DFT results

At the PET-MAD-S 1.6 (machine-learned potential) level, Pb4Hg3InNa8 (P-6m2, hexagonal) shows a cell volume V (Z = 1) of 466.6 Å³. At the DFT (LDA) level, PbLu (I4_1/amd, tetragonal) shows a unit cell volume (Z = 4) of 198.2 Å³. At the DFT (LDA) level, strontium disilicide (SrSi2) (I4_1/amd, tetragonal) shows a cell volume V (Z = 4) of 258.3 Å³. According to PET-MAD-S 1.6 (machine-learned potential), MoWN2 (P3m1, trigonal) has a unit-cell volume of 47.36 Å³ and a number of formula units Z of 1. According to hybrid DFT (HSE06), MnAg2AuS4 (I-42m) has a cell volume V (Z = 2) of 355.6 Å³. At the DFT (r2SCAN) level, NiMo3 (Pm-3m, cubic) shows a cell volume of 57.11 Å³, a number of atoms in the cell of 4 and a volume per atom of 14.28 Å³. According to DFT (r2SCAN), rubidium lanthanum tungstate (RbLaW2O8) (C2/m, monoclinic) has a cell volume (Z = 4) of 706.1 Å³ and a volume per atom of 14.71 Å³. At the hybrid DFT (HSE06) level, Au7Pt (I4/mmm) shows a unit cell volume (16 atoms) of 275.8 Å³. At the revPBE+D3(BJ) level, Ag2Ba2CS (P-6m2, hexagonal) shows a unit cell volume (Z = 1) of 140.8 Å³. At the DFT-PBE level, cubic strontium chloride shows a unit-cell volume of 349.9 Å³ and a number of formula units Z of 4. At the hybrid DFT (HSE06) level, TaBiCaO5 (P1, triclinic) shows a cell volume of 442.9 Å³ and a number of atoms in the cell of 32. According to DFT-PBE, ferroelectric LN (R3c, rhombohedral) has a conventional cell volume (hexagonal axes, 30 atoms) of 326.9 Å³. At the r²SCAN+U level, VCrGaO4 (Imma, orthorhombic) shows a cell volume (28 atoms) of 290.1 Å³. At the DFT-PBEsol level, AgAuCl6 (R-3, rhombohedral) shows a unit-cell volume (hexagonal axes, 24 atoms) of 566.5 Å³. At the r²SCAN+U level, Cd2Cr2O7 (P-1) shows a unit cell volume of 282.3 Å³ and a number of atoms in the cell of 22. According to MS2, ZrHfSr2O6 (C2/m, monoclinic) has a volume of the unit cell of 274.9 Å³ and a number of formula units Z of 2. At the DFT (r2SCAN) level, Sc6Zn23Si (Fm-3m) shows a cell volume V of 1865 Å³ and a number of atoms in the cell of 120. At the PET-OMat-S (machine-learned potential) level, SnLaRbBr6 (P312, trigonal) shows a unit cell volume (Z = 1) of 395.3 Å³. According to r²SCAN+rVV10, vacancy-ordered double perovskite cesium hexabromopalladate has a volume of the conventional unit cell of 1178 Å³ and a number of atoms in the cell of 36. According to DFT (r2SCAN), Zr7CoO16 (P1, triclinic) has a cell volume (Z = 1) of 280.1 Å³. According to DFT (r2SCAN), thallium indium disulfide (TlInS2) (R-3m, rhombohedral) has a volume of the unit cell (hexagonal axes, Z = 3) of 291.1 Å³ and a volume per atom of 24.26 Å³. At the DFT (r2SCAN) level, Mn2TlSbTe (I4mm) shows a unit cell volume of 290.0 Å³, a number of formula units Z of 2 and a volume per atom of 29.00 Å³. At the DFT-PBE level, Ni3NbB4 (P6_3/m, hexagonal) shows a conventional cell volume (16 atoms) of 145.3 Å³. According to DFT (LDA), yttrium sesquiselenide (Y2Se3) (C2/c, monoclinic) has a unit cell volume of 534.9 Å³, a number of atoms in the cell of 20 and a volume per atom of 26.74 Å³. At the DFT (r2SCAN) level, Sn2Cu3Co3 (Pm, monoclinic) (remark: doubtful: the cell isn't fully relaxed) shows a unit cell volume (Z = 1) of 106.6 Å³. At the HSE12 level, Ga2Ti6BC (C2/m, monoclinic) shows a unit cell volume (20 atoms) of 284.3 Å³ and a volume per atom of 14.21 Å³. According to r²SCAN+U, InCo8B15O32 (P1, triclinic) has a unit-cell volume of 458.6 Å³ and a number of atoms in the cell of 56. According to DFT (r2SCAN), ReAlMn2O6 (P2_1/c, monoclinic) has a conventional cell volume (20 atoms) of 198.8 Å³. At the DFT-PBEsol level, BaCdSi2 (Amm2) shows a cell volume V of 204.0 Å³ and a number of formula units Z of 2. At the AM05 level, bcc sodium shows a unit cell volume of 74.45 Å³ and a number of atoms in the cell of 2. At the PET-OMAD-S (machine-learned potential) level, MoTi4 (I4/m, tetragonal) shows a volume of the conventional unit cell (Z = 2) of 162.2 Å³. According to r²SCAN+rVV10, Pu2RbCl5 (I4/mcm, tetragonal) has a cell volume V of 844.2 Å³, a number of atoms in the cell of 32 and a volume per atom of 26.38 Å³.